First-principles data

HSE06 hybrid DFT gives Al on Zn's site in AgZnGaTe3 [Cm] a (+/0) defect level above the top of the valence band of 0.96 eV and a donor ionization energy (+/0) of 0.01 eV.
r²SCAN+rVV10 predicts that C24H32N8O6S2 [P-1] has a C 2p PDOS per atom integrated over occupied states of 2.8, a centre of gravity of the occupied C 2p states with respect to the top of the valence band of -5.47 eV, a H 1s PDOS per atom integrated over occupied states of 0.6, a centre of gravity of the occupied H 1s states with respect to the top of the valence band of -6.46 eV, an O 2p PDOS per atom integrated over occupied states of 4.6 and a centre of gravity of the occupied O 2p states with respect to the top of the valence band of -4.41 eV.
r2SCAN meta-GGA gives Sr(AsF6)2 [Pm-3m] an average net Bader charge per Sr atom of 1.85 e, an average net Bader charge per As atom of 3.27 e and an average net Bader charge per F atom of -0.70 e.
r²SCAN+rVV10 predicts that NaBaNpBr6 [P-31c] has a μ_Np of 3.76 μB.
r²SCAN+rVV10 gives a film of P-62m palladium silicide (11-21) on I4_122 cadmium diarsenide (110) (remark: this method failed a lab check: work of separation) a work of interfacial separation of 1.22 J/m^2.
r²SCAN+rVV10 gives a vertical tin monosulfide/In2Se3-down heterostructure of monolayers an interlayer binding energy of 15.03 meV Å⁻², an interlayer distance of 3.415 Å and an interface dipole (ID) of 0.005 eV.
r2SCAN meta-GGA predicts that YCoAsH [P4/nmm] has a Js of 0.17 T and a degree of spin polarisation at the Fermi energy of 18 %.
r2SCAN meta-GGA predicts that InAsO4 [Pnma] (for T = 600 K) has a third-order force as a percentage of the second-order force for classical thermal displacements of 21, a percent of heat-carrying phonon scattering due to four-phonon processes of 16 and a wave-like tunneling share of κL in percent of 19.